Simulation summary

Task: estimate the r2SCAN+rVV10 result for a Cu₆Sn₅(110) [C2/c]/Cd(101̄1) [P6₃/mmc] junction.
Answer: work of interfacial separation 1.62 J/m², shortest interatomic distance across the interface 2.59 angstrom and V_CPD 0.21 eV

Q: What does GGA-PBEsol give for Pt₄CrV (space group Pmmm) (+1.5% uniaxial deformation along [010])?
A: The atomic volume is 14.0 Å3/atom.

Task: estimate the HSE06+SOC result for holes in IrSbS (space group Pca21).
Answer: peak τ-scaled power factor σS²/τ at 300 K 26 ×10¹⁰ W/(m K² s), peak τ-scaled power factor σS²/τ at 600 K 49 ×10¹⁰ W/(m K² s) and peak τ-scaled power factor σS²/τ at 900 K 61 ×10¹⁰ W/(m K² s)

Q: What does r²SCAN give for ScHo₃O₆ (space group R3̄)?
A: The Pugh ratio (K/G) is 2.31, the P-wave velocity VP is 5.83 km s⁻¹, the S-wave velocity VS is 3.05 km s⁻¹, the average sound velocity is 3.41 km s⁻¹, the Debye temp. is 423 K and the amorphous limit of the lattice thermal conductivity is 1.2 W/mK.